[optPBE-vdW] Fe3C2 (Cmcm): DOS within ~0.2 eV of E_F = 0.658 states/eV per atom, spin polarization ratio near the Fermi energy = -54.46 %, largest atomic spin magnetic moment = 1.649 μB
[SCAN] InNi6Ti (P4/mmm), at the lattice parameters of VNi6In: DOS within ~0.2 eV of E_F = 0.797 states/eV per atom
[HISS] PtCa2P (Amm2), (010) slab, film thickness 6.4 Å: DOS within ~0.2 eV of E_F = 0.456 states/eV per atom
[r2SCAN meta-GGA] AuPdTi (I4mm), under biaxial strain of -0.5% in the (110) plane: DOS within ~0.2 eV of E_F = 0.458 states/eV per atom, average electron speed at the Fermi level = 4.090 10⁵ m/s, total energy per atom referenced to zero strain = 0.907 meV atom⁻¹, mean biaxial stress (tension positive) = -1.897 GPa
[HISS] Mo2V (I4/mmm): DOS within ~0.2 eV of E_F = 0.349 states/eV per atom, average electron speed at the Fermi level = 8.588 10⁵ m/s
[r2SCAN meta-GGA] Ru3Cr (Imm2), (100) slab, film thickness 6.7 Å (remark: doubtful: the cells may be in different spin or electronic states, so their differences needn't come from the stated change): DOS within ~0.2 eV of E_F = 1.007 states/eV per atom
[MS-PBEl] Au2Cu3NiSn2 (Amm2): DOS within ~0.2 eV of E_F = 0.404 states/eV per atom
[DFT (PBEsol)] Pd2Ta5 (I4/mmm), +3.6% [100] uniaxial strain: DOS within ~0.2 eV of E_F = 0.867 states/eV per atom, uniaxial stress (tension positive) = 4.322 GPa
[HSE03] IrCu (I41/amd), on the lattice of IrRh: DOS within ~0.2 eV of E_F = 0.668 states/eV per atom, average electron speed at the Fermi level = 3.363 10⁵ m/s
[MS-PBEl] Ni3Cu7 (C2/m): DOS within ~0.2 eV of E_F = 0.636 states/eV per atom
[r2SCAN+SOC] TiTaNb2W4 (C2/m): DOS within ~0.2 eV of E_F = 0.959 states/eV per atom
[r2SCAN-L] Al4Ag5Mg (P4/mmm): DOS within ~0.2 eV of E_F = 0.258 states/eV per atom
[r2SCAN meta-GGA] NbNaCs2OF5 (I4mm), +1% [110] uniaxial strain, lateral dimensions fixed: DOS within ~0.2 eV of E_F = 0.548 states/eV per atom, total energy per atom referenced to zero strain = 0.091 meV atom⁻¹, uniaxial stress (tension positive) = 0.585 GPa
[WC] hcp Ru (P6_3/mmc), +0.75% [11-20] uniaxial strain: DOS within ~0.2 eV of E_F = 0.813 states/eV per atom, average electron speed at the Fermi level = 6.451 10⁵ m/s, total energy per atom referenced to zero strain = 1.244 meV atom⁻¹, uniaxial stress (tension positive) = 3.983 GPa
[SCAN+rVV10] PtPd2Yb (P4/mmm), under biaxial strain of -0.8% in the (001) plane: DOS within ~0.2 eV of E_F = 0.896 states/eV per atom, average electron speed at the Fermi level = 3.711 10⁵ m/s, total energy per atom referenced to zero strain = 0.996 meV atom⁻¹, mean biaxial stress (tension positive) = -1.626 GPa
[DFT (PBEsol)] Pt6Ge2Si (P-62m): DOS within ~0.2 eV of E_F = 0.217 states/eV per atom, G_H = 46.00 GPa, VRH Young's modulus = 128.9 GPa, elastic constant C11 = 275.4 GPa, elastic constant C12 = 214.0 GPa, elastic constant C13 = 192.0 GPa
[rev-vdW-DF2] SnAl4Pt (P4/mmm): DOS within ~0.2 eV of E_F = 0.286 states/eV per atom
[r2SCAN meta-GGA] CoRhSrP2 (I-4m2): DOS within ~0.2 eV of E_F = 0.714 states/eV per atom
[DFT-LDA] V5Ta4 (I4/mmm): DOS within ~0.2 eV of E_F = 1.538 states/eV per atom
[DFT (PBEsol)] L12 Rh3Ti: DOS within ~0.2 eV of E_F = 0.905 states/eV per atom, average electron speed at the Fermi level = 4.110 10⁵ m/s
[WC] A15 IrMo3: DOS within ~0.2 eV of E_F = 1.131 states/eV per atom
[r2SCAN+SOC] Ir3Ru (Pm-3m), (111) slab, film thickness 8.8 Å (remark: doubtful): DOS within ~0.2 eV of E_F = 1.068 states/eV per atom
[r2SCAN-L] MnMo2S2Se4 (P3m1) (remark: not the ground state): DOS within ~0.2 eV of E_F = 0.307 states/eV per atom, spin polarization ratio near the Fermi energy = -21.47 %, largest atomic spin magnetic moment = 2.912 μB
[r2SCAN meta-GGA] W8Ti (I4/mmm): DOS within ~0.2 eV of E_F = 0.320 states/eV per atom